Simulation summary

r²SCAN+U gives NaCrTcO4 (space group Cm) a computed band-gap energy of 1.5 eV. PBEsol with the coupling to phonons predicts that Cu2 Rh1 (space group P-3m1, No. 164) has an electronic heat capacity coefficient γ_el of 8.02 mJ/(mol K²). r²SCAN gives NbNiAs2 (space group Pnma) a discrepancy between the Ni d states below E_F and those of Cu of 0.58 eV. r²SCAN+U predicts that Ba1 Fe1 O6 Si2 (space group I4/m, No. 87) has a maximum on-site magnetic moment of 3.44 Bohr magnetons, a volume magnetization μ_0M of 0.00 T and an energy of the lowest non-ferromagnetic order relative to the ferromagnetic state of -15 meV per magnetic atom. G0W0 with spin-orbit coupling gives Ca1 H6 Ir1 K1 (space group F-43m, No. 216) a computed band-gap energy of 5.1 eV. PBEsol, harmonic predicts that As2 Na1 Rh2 (space group I4/mmm, No. 139) (element: Na) has a lowest non-acoustic phonon frequency at Γ using the PBEsol functional (negative values denote imaginary modes) of 112 1/cm, an ω_max(Γ) (PBEsol, no NAC) of 267 1/cm, a lowest phonon frequency at cell-doubling q-points (PBEsol, negative if imaginary) of 14 1/cm, a PBEsol minimum phonon frequency ω_min (negative if imaginary, otherwise set to 0) of 0 1/cm, an upper edge of the PBEsol phonon spectrum of 274 1/cm and a mean vibrational frequency calculated with the PBEsol functional of 162 1/cm. MEAM (force field) gives Cu3Au-type PtCu3 ((111) in-plane biaxial strain of +0.75%) a softest optical mode frequency at q = 0 (negative if unstable) of 103.4 1/cm. r²SCAN predicts that NaMn3O6 (space group P1) has a maximum on-site magnetic moment of 3.99 Bohr magnetons and an energy of the lowest non-ferromagnetic order relative to the ferromagnetic state of -18 meV per magnetic atom. r²SCAN gives Ba1 Ge4 (space group I4/mmm, No. 139) a D(E_F) of 0.371 per eV per atom. r²SCAN predicts that rock-salt calcium selenide (6 GPa) has an electron effective mass m* of 0.36 m_e. r²SCAN+rVV10 gives TaNbN2Br2 (space group Pmm2) a V/N of 19 A^3/atom. LDA predicts that CsCl-type CaPd (space group Pm-3m, No. 221) has a bulk modulus K of 71 GPa. r²SCAN gives LaRu2RhB2 (space group Cmmm) a magnetic moment per atom of 0.0 μB/atom. HSEsol predicts that NaGaSiS4 (space group I-4) has a computed direct gap E_g^dir of 4.84 eV, a ρ of 2.55 g cm⁻³ and a decomposition energy (negative if stable) of 27 meV/atom. r²SCAN predicts that PaN (protactinium nitride) (space group P6_3/mmc, No. 194) has a V/N of 15 A^3/atom. PBEsol predicts that Au2 In1 Sn1 (space group P-6m2, No. 187) has an enthalpy of formation of -0.2 eV per atom. r²SCAN predicts that As1 Sb1 Te3 (space group P3m1, No. 156) has an electron density-of-states effective mass of 0.56 m_e, a r2SCAN conduction-band effective mass in the lightest direction of 0.11 m_e, a largest principal electron effective mass (r²SCAN) of 0.21 m_e, an energy separation to the next conduction band at the CBM of 0.46 eV, a DOS effective mass m_d* for holes of 0.52 m_e and a hole effective mass in the lightest direction of 0.24 m_e. r²SCAN+rVV10 gives O4 Sn1 Ti1 (space group C2/m, No. 12) a ρ of 5.10 g cm⁻³ and a cohesive energy of 5.88 eV per atom. HSE06 gives Ga1 H6 Mg1 Na1 (space group P-31c, No. 163) a computed direct gap E_g^dir of 3.16 eV. r²SCAN predicts that Au1 In1 Pd1 Sb1 (space group P3m1, No. 156) has a DOS within ~0.2 eV of E_F of 0.337 states/eV per atom and a ⟨v_F⟩ of 8.859 10⁵ m/s. r²SCAN with independent particles and HSE06's gap, at long wavelengths predicts that O1 Rb2 Te1 (space group P31m, No. 157) has an IPA birefringence Δn(0) in the static limit of 0.046 and a n(0) (IPA) of 1.95. r²SCAN predicts that Fe4 Ga6 Mn2 Nb1 (space group Immm, No. 71) has a maximum on-site magnetic moment of 2.83 Bohr magnetons, a volume magnetization μ_0M of 0.85 T, an absolute spin polarisation at the Fermi level of 22 % and an energy of the lowest non-ferromagnetic order relative to the ferromagnetic state of 29 meV per magnetic atom. r²SCAN+rVV10 gives Be4Si2O7(OH)2·H2O (space group Imm2, No. 44) a magnetic moment per atom of 0.0 μB/atom. r²SCAN+D3(BJ) predicts that HgGa2Se4 (mercury gallium selenide) (space group I-4, No. 82) (constrained to the HgGa2S4 lattice) has an electron effective mass m* of 0.15 m_e. r²SCAN+U predicts that Ag1 F6 K1 Ni2 (space group Pmn2_1, No. 31) has an enthalpy of formation of -2.3 eV per atom. PBE0 predicts that Ag1 Cl6 Fe1 Rb2 (space group Fm-3m, No. 225) has a computed direct gap E_g^dir of 3.00 eV and a ρ of 3.39 g cm⁻³. HSE06@PBE predicts that InAl2N3 (space group P3m1) has a computed minimum vertical band gap of 2.306 eV. PBEsol gives Mo1 O6 W1 (space group Pmc2_1, No. 26) an electron effective mass m* of 0.78 m_e. r²SCAN predicts that FrRb2SnF7 (space group P4/mbm) has a magnetic moment per atom of 0.0 μB/atom. r²SCAN predicts that zvyagintsevite (Pd3Pb) has a ρ of 12.92 g cm⁻³ and a D(E_F) of 0.172 per eV per atom. In the lab, Pd3Pb (Pm-3m) shows a density of 13.32 g/cm³ (synthetic). HSE06 predicts that defect chalcopyrite cadmium thioaluminate has a computed band-gap energy of 4.0 eV. Experiment gives it a band gap of 4.2 eV (tetragonal, approximate). PBEsol gives Ba1 Ni2 Sb2 (space group I4/mmm, No. 139) a V/N of 22 A^3/atom.